First-principles data

Task: estimate the r2SCAN+rVV10 result for Mo2Tl2O7 in P-1, triclinic.
Answer: unit cell volume (Z = 2) 358.6 Å³

Task: estimate the MACE-MPA-0 (machine-learned potential) result for TaBiSe4 in Cmmm, orthorhombic.
Answer: unit cell volume 341.1 Å³, number of formula units Z 2 and volume per atom 28.43 Å³

Task: estimate the PET-OMat-S (machine-learned potential) result for FePrS3 in Pm-3m, cubic.
Answer: unit cell volume 94.61 Å³, number of formula units Z 1 and volume per atom 18.92 Å³

Q: What does DFT (PBE) give for IrTiSr2S6 in I4/m, tetragonal?
A: The cell volume is 418.1 Å³, the number of atoms in the cell is 20 and the volume per atom is 20.91 Å³.

Q: What does PBE0 give for monticellite (CaMgSiO4) in Pnma?
A: The volume of the unit cell (Z = 4) is 341.0 Å³ and the volume per atom is 12.18 Å³.

Task: estimate the HSE06 hybrid DFT result for ZnCaO2 in R-3m, rhombohedral.
Answer: cell volume V (hexagonal axes) 139.0 Å³ and number of atoms in the cell 12

Task: estimate the DFT (PBE) result for TaNb4C5 in Amm2, orthorhombic.
Answer: conventional cell volume 231.8 Å³, number of formula units Z 2 and volume per atom 11.59 Å³

Task: estimate the DFT (PBEsol) result for BaTiF6 (barium hexafluorotitanate) in R-3m, rhombohedral.
Answer: volume of the unit cell (hexagonal axes, 24 atoms) 339.0 Å³

Q: What does DFT (PBE) give for PdW3Ge2Si3 in Fmm2, orthorhombic?
A: The conventional cell volume is 531.1 Å³ and the number of atoms in the cell is 36.

Q: What does HSE06 hybrid DFT give for ZrGeO4 (zirconium germanate) in I4_1/amd, tetragonal?
A: The unit-cell volume is 281.0 Å³ and the number of formula units Z is 4.

Task: estimate the DFT (PBE) result for AgMo2KC2 in P-6m2, hexagonal.
Answer: unit cell volume 94.57 Å³ and number of formula units Z 1

Q: What does PET-OMat-S (machine-learned potential) give for AlInPSb in R3m, rhombohedral?
A: The conventional cell volume (hexagonal axes) is 669.9 Å³, the number of atoms in the cell is 24 and the volume per atom is 27.91 Å³.